Simulation summary

Crystal & Space group & Method & Result & experimental value \\
\hline
MgHfTa & No. 67 & DFT-r2SCAN & E_above_hull 93 meV atom⁻¹; atomization energy per atom 5.26 eV/atom; N(EF) 0.89 per eV per atom; band value of the electronic specific heat coefficient 6.30 mJ/(mol K²); theoretical density 10.34 g/cm3; formation energy per atom including spin-orbit coupling 0.084 eV/atom & - \\
Ti7Zn & No. 139 & DFT-r2SCAN & E_above_hull 44 meV atom⁻¹; atomization energy per atom 4.31 eV/atom; N(EF) 1.12 per eV per atom; band value of the electronic specific heat coefficient 21.20 mJ/(mol K²); theoretical density 4.94 g/cm3 & - \\
SrPd2P4 & No. 70 & DFT-r2SCAN & E_above_hull 39 meV atom⁻¹; atomization energy per atom 4.07 eV/atom; N(EF) 0.36 per eV per atom; band value of the electronic specific heat coefficient 5.88 mJ/(mol K²); theoretical density 5.32 g/cm3 & - \\
Mg3TiPt4 & No. 123 & DFT-r2SCAN & E_above_hull 10 meV atom⁻¹; atomization energy per atom 5.00 eV/atom; N(EF) 0.40 per eV per atom; band value of the electronic specific heat coefficient 7.44 mJ/(mol K²); theoretical density 12.07 g/cm3; formation energy per atom including spin-orbit coupling -0.900 eV/atom & - \\
Mg2NbPd8 & No. 12 & DFT-r2SCAN & E_above_hull 73 meV atom⁻¹; atomization energy per atom 4.35 eV/atom; N(EF) 0.56 per eV per atom; band value of the electronic specific heat coefficient 14.6 mJ/(mol K²); theoretical density 9.76 g/cm3 & - \\
BaCu2SnTe4 & I222 & r2SCAN+rVV10 & E_above_hull 92 meV atom⁻¹; atomization energy per atom 3.56 eV/atom; N(EF) 0.012 per eV per atom; band value of the electronic specific heat coefficient 0.24 mJ/(mol K²); theoretical density 5.71 g/cm3; formation energy per atom including spin-orbit coupling -0.556 eV/atom & - \\
Hf3Mn2Au & No. 123 & DFT-r2SCAN & E_above_hull 130 meV atom⁻¹; atomization energy per atom 5.02 eV/atom; N(EF) 1.03 per eV per atom; band value of the electronic specific heat coefficient 14.52 mJ/(mol K²); theoretical density 12.81 g/cm3; formation energy per atom including spin-orbit coupling -0.215 eV/atom & - \\
La2NiRh2 & No. 71 & DFT-r2SCAN & E_above_hull 74 meV atom⁻¹; atomization energy per atom 5.27 eV/atom; N(EF) 0.49 per eV per atom; band value of the electronic specific heat coefficient 5.80 mJ/(mol K²); theoretical density 8.69 g/cm3 & - \\
Zr5Sn3Sb & No. 193 & DFT-r2SCAN & E_above_hull 11 meV atom⁻¹; atomization energy per atom 5.22 eV/atom; N(EF) 0.40 per eV per atom; band value of the electronic specific heat coefficient 8.46 mJ/(mol K²); theoretical density 7.69 g/cm3; formation energy per atom including spin-orbit coupling -0.696 eV/atom & - \\
NbNiIr & No. 194 & DFT-r2SCAN & E_above_hull 39 meV atom⁻¹; atomization energy per atom 6.52 eV/atom; N(EF) 0.21 per eV per atom; band value of the electronic specific heat coefficient 1.50 mJ/(mol K²); theoretical density 13.59 g/cm3; formation energy per atom including spin-orbit coupling -0.449 eV/atom & - \\
CeY2Cu2Al7 & No. 166 & DFT-r2SCAN & E_above_hull 0.0 meV atom⁻¹; atomization energy per atom 4.30 eV/atom; N(EF) 0.47 per eV per atom; band value of the electronic specific heat coefficient 13.3 mJ/(mol K²); theoretical density 4.70 g/cm3 & - \\
CaRh2Ga5 & No. 71 & DFT-r2SCAN & E_above_hull 80 meV atom⁻¹; atomization energy per atom 3.98 eV/atom; N(EF) 0.37 per eV per atom; band value of the electronic specific heat coefficient 7.04 mJ/(mol K²); theoretical density 6.99 g/cm3 & - \\
V6PdSi & No. 200 & DFT-r2SCAN & E_above_hull 32 meV atom⁻¹; atomization energy per atom 4.90 eV/atom; N(EF) 1.22 per eV per atom; band value of the electronic specific heat coefficient 22.88 mJ/(mol K²); theoretical density 6.89 g/cm3 & - \\
Ti5MnCo6 & No. 65 & DFT-r2SCAN & E_above_hull 3 meV atom⁻¹; atomization energy per atom 4.99 eV/atom; N(EF) 0.46 per eV per atom; band value of the electronic specific heat coefficient 13.0 mJ/(mol K²); theoretical density 6.85 g/cm3 & - \\
ScNb4Mn5 & No. 123 & DFT-r2SCAN & E_above_hull 104 meV atom⁻¹; atomization energy per atom 4.54 eV/atom; N(EF) 0.66 per eV per atom; band value of the electronic specific heat coefficient 15.6 mJ/(mol K²); theoretical density 7.43 g/cm3 & - \\
NaLiUSe3 & No. 12 & DFT-r2SCAN & E_above_hull 6 meV atom⁻¹; atomization energy per atom 4.16 eV/atom; N(EF) 0.14 per eV per atom; band value of the electronic specific heat coefficient 1.98 mJ/(mol K²); theoretical density 5.64 g/cm3; formation energy per atom including spin-orbit coupling -1.547 eV/atom & - \\
GeSb4Te4 & No. 164 & r2SCAN+rVV10 & E_above_hull 23 meV atom⁻¹; atomization energy per atom 2.88 eV/atom; N(EF) 0.03 per eV per atom; band value of the electronic specific heat coefficient 0.72 mJ/(mol K²); theoretical density 6.40 g/cm3; formation energy per atom including spin-orbit coupling -0.068 eV/atom & GeSb4Te4 (trigonal): density 6.507 g/cm³ (calculated from X-ray cell) \\
Zr4Mn2In5 & P2/m & DFT-r2SCAN & E_above_hull 53 meV atom⁻¹; atomization energy per atom 4.04 eV/atom; N(EF) 0.50 per eV per atom; band value of the electronic specific heat coefficient 13.0 mJ/(mol K²); theoretical density 7.48 g/cm3 & - \\
YZrZn4 & No. 47 & DFT-r2SCAN & E_above_hull 45 meV atom⁻¹; atomization energy per atom 2.99 eV/atom; N(EF) 0.67 per eV per atom; band value of the electronic specific heat coefficient 9.48 mJ/(mol K²); theoretical density 6.67 g/cm3 & - \\
Sc3Rh4Sb & No. 166 & DFT-r2SCAN & E_above_hull 43 meV atom⁻¹; atomization energy per atom 5.50 eV/atom; N(EF) 0.67 per eV per atom; band value of the electronic specific heat coefficient 12.64 mJ/(mol K²); theoretical density 8.38 g/cm3; formation energy per atom including spin-orbit coupling -0.950 eV/atom & - \\
Li3Cu2PtO6 & No. 12 & DFT-r2SCAN & E_above_hull 42 meV atom⁻¹; atomization energy per atom 4.20 eV/atom; N(EF) 0.35 per eV per atom; band value of the electronic specific heat coefficient 9.8 mJ/(mol K²); theoretical density 6.65 g/cm3; formation energy per atom including spin-orbit coupling -1.268 eV/atom & - \\
TiS & I41md & DFT-r2SCAN & E_above_hull 9 meV atom⁻¹; atomization energy per atom 5.46 eV/atom; N(EF) 0.05 per eV per atom; band value of the electronic specific heat coefficient 0.24 mJ/(mol K²); theoretical density 4.48 g/cm3 & TiS (P63/mmc): density 4.46 g/cm³ \\
Sr3Pd2Au & No. 65 & DFT-r2SCAN & E_above_hull 64 meV atom⁻¹; atomization energy per atom 3.46 eV/atom; N(EF) 0.35 per eV per atom; band value of the electronic specific heat coefficient 4.98 mJ/(mol K²); theoretical density 7.11 g/cm3; formation energy per atom including spin-orbit coupling -0.621 eV/atom & - \\
Sc2PdSi3 & No. 8 & DFT-r2SCAN & E_above_hull 83 meV atom⁻¹; atomization energy per atom 5.11 eV/atom; N(EF) 0.39 per eV per atom; band value of the electronic specific heat coefficient 5.52 mJ/(mol K²); theoretical density 4.78 g/cm3 & - \\
NbMnCoRu & No. 216 & DFT-r2SCAN & E_above_hull 28 meV atom⁻¹; atomization energy per atom 5.41 eV/atom; N(EF) 0.26 per eV per atom; band value of the electronic specific heat coefficient 2.48 mJ/(mol K²); theoretical density 9.04 g/cm3 & - \\
Sr2Cu2Au & No. 12 & DFT-r2SCAN & E_above_hull 65 meV atom⁻¹; atomization energy per atom 3.27 eV/atom; N(EF) 0.43 per eV per atom; band value of the electronic specific heat coefficient 5.05 mJ/(mol K²); theoretical density 6.47 g/cm3; formation energy per atom including spin-orbit coupling -0.313 eV/atom & - \\
Ca2Rh2In & No. 15 & DFT-r2SCAN & E_above_hull 14 meV atom⁻¹; atomization energy per atom 4.05 eV/atom; N(EF) 0.43 per eV per atom; band value of the electronic specific heat coefficient 5.05 mJ/(mol K²); theoretical density 5.99 g/cm3 & - \\
NiRh5Se8 & No. 216 & DFT-r2SCAN & E_above_hull 28 meV atom⁻¹; atomization energy per atom 4.18 eV/atom; N(EF) 0.61 per eV per atom; band value of the electronic specific heat coefficient 20.2 mJ/(mol K²); theoretical density 7.46 g/cm3 & - \\
Pd2AgAu3 & No. 70 & DFT-r2SCAN & E_above_hull 0.0 meV atom⁻¹; atomization energy per atom 3.68 eV/atom; N(EF) 0.30 per eV per atom; band value of the electronic specific heat coefficient 4.26 mJ/(mol K²); theoretical density 15.27 g/cm3; formation energy per atom including spin-orbit coupling -0.129 eV/atom & - \\
Pd2Au3Bi2 & No. 2 & DFT-r2SCAN & E_above_hull 87 meV atom⁻¹; atomization energy per atom 3.37 eV/atom; N(EF) 0.39 per eV per atom; band value of the electronic specific heat coefficient 6.44 mJ/(mol K²); theoretical density 14.16 g/cm3; formation energy per atom including spin-orbit coupling -0.031 eV/atom & - \\
ZrPdIn2 & No. 63 & DFT-r2SCAN & E_above_hull 81 meV atom⁻¹; atomization energy per atom 4.13 eV/atom; N(EF) 0.61 per eV per atom; band value of the electronic specific heat coefficient 5.72 mJ/(mol K²); theoretical density 8.74 g/cm3 & - \\
Mg4RhIrGe2 & No. 187 & DFT-r2SCAN & E_above_hull 1 meV atom⁻¹; atomization energy per atom 3.92 eV/atom; N(EF) 0.25 per eV per atom; band value of the electronic specific heat coefficient 4.64 mJ/(mol K²); theoretical density 6.45 g/cm3; formation energy per atom including spin-orbit coupling -0.516 eV/atom & - \\